Computed values

DFT (r2SCAN) run on Ag2Au5Zn2In [P4/mbm] finished: permittivity at 633 nm (ε1) = -22, permittivity at 633 nm (ε2) = 14